Calculated properties

tetragonal Pd9ZnSb2 (P4/mmm) by DFT (r2SCAN) => unit cell volume (Z = 1) 187.8 Å³
RuSb2O6 (P42/mnm) by DFT (r2SCAN) => conventional cell volume (18 atoms) 209.7 Å³
trigonal Sn4Pb2SeTe5 (P3m1) by DFT (r2SCAN) => unit cell volume 387.4 Å³, number of formula units Z 1, volume per atom 32.28 Å³
orthorhombic AlP3N4 (Imm2) by PBE+D3(BJ) => unit cell volume 200.3 Å³, number of formula units Z 2
triclinic K2LiTi4Si8O24 (P-1) by DFT (r2SCAN) => unit cell volume 468.8 Å³, number of atoms in the cell 39
SrIn2S4 (I422) by PET-MAD-S 1.6 (machine-learned potential) => volume of the unit cell 367.3 Å³, number of formula units Z 2, volume per atom 26.23 Å³
rock-salt AgF (Fm-3m) by r²SCAN+D3 => unit-cell volume (8 atoms) 117.2 Å³
orthorhombic InAl3P2As2 (Pmm2) by DFT (PBEsol) => conventional cell volume 182.6 Å³, number of formula units Z 1, volume per atom 22.82 Å³